Computed values

Crystal & Space group & Method & Remark & Result \\
\hline
M'-type LuTaO$_{4}$ & - & r²SCAN & - & unit-cell volume (12 atoms) 143.5 Å³ \\
BaAg4Zn & P-6m2 & GGA-PBEsol & - & unit-cell volume (Z = 1) 128.0 Å³; volume per atom 21.33 Å³ \\
tetragonal Mg$_{2}$ZnAl$_{9}$ & P4/mmm & r²SCAN & - & volume of the unit cell 201.1 Å³; number of atoms in the cell 12; volume per atom 16.76 Å³ \\
cubic MnNi$_{2}$Zn & Fm-3m & r²SCAN & - & cell volume (Z = 4) 190.2 Å³; volume per atom 11.89 Å³ \\
monoclinic Sn$_{3}$GeSe$_{4}$ & P2/c & GGA-PBEsol & - & unit-cell volume 401.0 Å³; number of formula units Z 2; volume per atom 25.06 Å³ \\
In2Ga2ScAlN6 & P1 & LDA & - & unit cell volume (12 atoms) 151.2 Å³; volume per atom 12.60 Å³ \\
tetragonal CaCo$_{4}$P$_{2}$ & P4$_{2}$/mnm & r²SCAN & - & unit cell volume 177.0 Å³; number of formula units Z 2 \\
HfPtSe3Te & P3m1 & HSE06+D3(BJ) & - & cell volume V 138.5 Å³; number of formula units Z 1 \\
orthorhombic V$_{2}$CuNi$_{5}$ & Cmmm & r²SCAN & - & cell volume V (16 atoms) 176.4 Å³ \\
InGa5Te3Se3 & Cm & rev-vdW-DF2 & - & cell volume (Z = 2) 689.5 Å³; volume per atom 28.73 Å³ \\
KCrAs2Se7 & C2 & r²SCAN & - & unit cell volume (22 atoms) 656.7 Å³ \\
trigonal CoPd$_{2}$Be$_{3}$ & P-3m1 & r²SCAN & - & volume of the conventional unit cell 62.04 Å³; number of formula units Z 1 \\
hexagonal ZrIrSn & P-62c & r²SCAN & - & unit cell volume 345.8 Å³; number of atoms in the cell 18 \\
monoclinic FeNiO$_{2}$ & C2/m & GGA-PBEsol & - & cell volume 72.60 Å³; number of formula units Z 2 \\
monoclinic TiPtTe$_{4}$ & P2/m & rev-vdW-DF2 & - & volume of the unit cell (Z = 1) 159.8 Å³; volume per atom 26.63 Å³ \\
powellite (CaMoO$_{4}$) & - & MACE-MPA-0 (machine-learned potential) & - & cell volume (Z = 4) 330.9 Å³ \\
orthorhombic YScInN$_{3}$ & Imm2 & PET-OMAD-S (machine-learned potential) & - & volume of the unit cell (Z = 2) 152.3 Å³ \\
tetragonal ZrAuZn$_{2}$ & P4/mmm & OFR2 & - & cell volume V (Z = 1) 67.73 Å³ \\
rhombohedral Zr$_{4}$TiN$_{5}$ & R-3m & GGA-PBEsol & - & volume of the unit cell (hexagonal axes) 339.0 Å³; number of formula units Z 3 \\
RbAgPuCl6 & P-31c & r2SCAN+rVV10 & - & unit cell volume (18 atoms) 583.7 Å³ \\
tetragonal Au$_{2}$ZnAsS$_{4}$ & I-42m & GGA-PBEsol & - & volume of the conventional unit cell (Z = 2) 342.7 Å³ \\
cubic Pb$_{2}$SrInO$_{6}$ & Fm-3m & GGA-PBEsol & - & volume of the unit cell (40 atoms) 637.9 Å³; volume per atom 15.95 Å³ \\
tetragonal Al$_{2}$CS & P-4m2 & r2SCAN+rVV10 & - & unit cell volume 60.56 Å³; number of atoms in the cell 4 \\
orthorhombic MnCoNi$_{2}$ & Pmmm & LDA & not the ground state & cell volume 40.51 Å³; number of atoms in the cell 4; volume per atom 10.13 Å³ \\